Computed values

Within r2SCAN with spin–orbit coupling, Zr₂Pd₂AlSb in I4̄2d (remark: The undoped crystal's own electrons and holes change the coefficient by 10 μV/K or more up to 10¹⁹ per cm³ at 600 K and up to 10²⁰ at 900 K, and the second set's often at heavier doping and lower temperature too. Those values, of which some even have their sign reversed, hang on the gap, and on giving electrons and holes the same relaxation time. HSE06 gives these bands a gap of 0.79 eV) is found to have an intrinsic a-axis thermopower at 600 K of -228 uV/K, an intrinsic a-axis thermopower at 900 K of -195 uV/K, a Seebeck tensor component S_cc at 600 K without doping of -508 uV/K and a Seebeck tensor component S_cc at 900 K without doping of -366 uV/K. KNdPdO3 in C2/m was studied in r2SCAN with spin–orbit coupling (remark: The undoped crystal's own electrons and holes change the coefficient by 10 μV/K or more up to 10¹⁸ per cm³ at 600 K and up to 10²⁰ at 900 K, and the second set's often at heavier doping and lower temperature too. Those values, of which some even have their sign reversed, hang on the gap, and on giving electrons and holes the same relaxation time. r2SCAN usually makes a gap too narrow. In the DFT code and without spin-orbit coupling, HSE06 gives these bands a gap of 2.35 eV), where its thermopower S (undoped, T = 600 K) equals -552 uV/K and its thermopower S (undoped, T = 900 K) equals -394 uV/K.